{"formula": "La2Ni3RuGe4", "sg": "P-4m2", "xc": "r2SCAN meta-GGA", "quadrupole coupling size (Ru) [MHz]": 19.1, "highest NQR line (Ru) [MHz]": 5.74}
{"formula": "Sc6SbAs3S2", "sg": "C2/m", "xc": "r2SCAN meta-GGA", "unscreened plasma energy of free electrons [eV]": 3.96, "least unscreened plasma energy over polarisations [eV]": 3.85, "lowest plasmon [eV]": 17.74, "sunlight absorbed by an opaque piece [%]": 60, "daylight through a 10 nm film [%]": 43, "width of hyperbolic range [eV]": 0.00}
{"formula": "KAsSeS", "sg": "Cc", "xc": "r2SCAN+rVV10", "quadrupole coupling size (S) [MHz]": 29.8, "highest NQR line (S) [MHz]": 14.9}
{"formula": "TlLuSiS4", "sg": "P212121", "xc": "r2SCAN meta-GGA", "volume [Å³/atom]": 24}
{"formula": "IrO2(110) [P42/mnm] contact on BaGeF6(11-20) [R-3m]", "xc": "r2SCAN+rVV10 with HSE06 band edges", "remark": "this method failed a lab check: a barrier's change between two metals on one substrate", "electron barrier [eV]": 3.09, "hole barrier [eV]": 5.46}
{"formula": "ScTiCu4ZnGa", "sg": "P4/mmm", "xc": "r2SCAN meta-GGA", "colour CIELAB (L*)": 70, "colour CIELAB (a*)": 5, "colour CIELAB (b*)": 3, "colour CIELAB (C*)": 6}
{"formula": "UGe2", "sg": "Cmmm", "case": "+4.5% biaxial strain in the (100) plane, other dimensions held", "xc": "DFT (PBEsol)", "mean distance to the nearest neighbour [Å]": 2.862, "shortest distance from U to its first shell of neighbours [Å]": 2.906, "longest distance from U to its first shell of neighbours [Å]": 3.566}
{"formula": "zircon-type YAsO4", "sg": "I41/amd", "case": "(100) surface, atoms: as cut, against: GaAs", "xc": "r2SCAN meta-GGA", "surface semilocal ionisation energy [eV]": 8.01, "surface semilocal electron affinity [eV]": 3.07}
{"formula": "Pd2SnTe3", "sg": "P-3m1", "xc": "r2SCAN+rVV10", "permittivity at 633 nm (ε1)": -14, "permittivity at 633 nm (ε2)": 23}
{"formula": "K2ZnTe2", "sg": "Ibam", "xc": "r2SCAN meta-GGA", "lowest optical phonon at the zone centre (negative if imaginary) [cm⁻¹]": 49.25}
{"formula": "Mn2Pt3Au3", "sg": "Pmmm", "xc": "vdW-DF-cx", "density of states within about 0.2 eV of the Fermi level [states/eV per atom]": 0.238, "spin polarisation near the Fermi level [%]": 62.67, "largest spin moment on one atom [μB]": 3.958}
{"formula": "Sc5AgS8", "sg": "F-43m", "xc": "PET-MAD-S 1.6 (machine-learned potential)", "lowest optical phonon at the zone centre (negative if imaginary) [cm⁻¹]": 78.39}